* rubidium sesquioxide in No. 1: r2SCAN mean Bader charge (Rb) 0.86 e, mean Bader charge (O) -0.57 e
* Li4Ni3FeP4O16 in No. 6: HSE06 sizes of the largest moments within atomic spheres (Fe) 3.45 μB, sizes of the largest moments within atomic spheres (Ni) 1.74 μB